Simulation summary

Within r²SCAN, monoclinic Al4TiO8 in C2/m (at 600 K) is found to have a lattice thermal conductivity of 8.9 W/(m K), a kL (no isotope scattering) of 8.9 W/(m K), a lattice thermal conductivity of a polycrystal with 100 nm grains of 7.2 W/(m K), a lattice thermal diffusivity of 2.5 mm²/s, a volumetric heat capacity at constant volume of 3.61 MJ/(m³ K) and a heat-capacity-weighted mean anharmonic linewidth relative to frequency (%) of 3.1.
trigonal Pt3TeSSe4 in P3m1 was studied in r2SCAN+D3(BJ), where its volume per atom equals 21 Å^3/atom.
Tl2AsF5 in Cmcm was studied in r2SCAN+rVV10, where its EFG tensor eigenvalue Vzz for As equals -18.8 ×10²¹ V/m², its electric field gradient asymmetry η at the arsenic nucleus equals 0.04, its magnitude of the As quadrupole coupling constant equals 141 MHz and its highest-frequency As NQR line equals 70.7 MHz.
Within r²SCAN, tetragonal Zn4SiN4 in I-4 is found to have a theoretical density of 4.86 g cm⁻³, an E_hull (compound itself excluded from the hull) of 54 meV atom⁻¹ and a crystal binding energy relative to isolated atoms of 3.69 eV/atom.